Calculated properties

Crystal	Space group	Functional	Permittivity at 633 nm (ε1)	Permittivity at 633 nm (ε2)
Sr2Pt4GaSn3	#115	r²SCAN	-8.6	14
HfZrAg4	#123	r²SCAN	1.2	24
YSc2Au2	#127	r²SCAN	-7.3	14
Y6CuAu5	#65	r²SCAN	-3.4	5.3
FeNiRh	#44	r²SCAN	-5.7	27
La5Sb4As	#139	r²SCAN+rVV10	8.6	8.7
CaY4In5	#123	r²SCAN	-3.9	24
Sr2ScPt3Ge4	#115	r²SCAN	-0.03	15
Sn5SbTe4	#87	r²SCAN+rVV10	-29	37
Y2Zn2Te	#166	r²SCAN	0.35	6.4
Sr3Pd2Zn4	#12	r²SCAN	-10	9.9
LaMg2Pd2Sn2	#166	r²SCAN	2.5	9.6
La3Au2Sn4	#12	r²SCAN	3.3	17
Ca8RhIn2	#12	r²SCAN	-5.7	14
NbNi2P2	#164	r²SCAN	1.4	24
HfAl8	#139	r²SCAN	-24	37
ScMgIrPt	#216	r²SCAN	-10	11
Y3Mo2N6	I4/mmm	r²SCAN	3.5	3.7
Ba2CaPt4Ga3	#115	r²SCAN	-3.9	13
Y3Bi2Te	P-3m1	r²SCAN+rVV10	11	8.4
Ti4MoIr5	#123	r²SCAN	16	33
La2Ag4Zn3Ga	#115	r²SCAN	-11	12
FeZnSb2	#164	r²SCAN	-2.2	25
SrIr2Si2	#70	r²SCAN	2.1	9.9
SnSbSe4	#12	r²SCAN+rVV10	10	3.6
La2Pd2In	#71	r²SCAN	-3.8	16
Ca2RhSi	#160	r²SCAN+rVV10	-6.9	5.9
La2GaAl2Si	#187	r²SCAN	3.0	18
CuInGa	#47	r²SCAN	-21	43
A15 Mo3Si	-	r²SCAN	7.1	33
Sc2MgNb	#123	r²SCAN	-7.4	21
Ca2AgGa3	#69	r²SCAN	-4.6	17